First-principles data

NbMoCo (space group P2/m)
functional: RPA@r2SCAN
remark: doubtful: it includes the strain energy of another functional's geometry
energy relative to the I4mm order: 62.99 meV/atom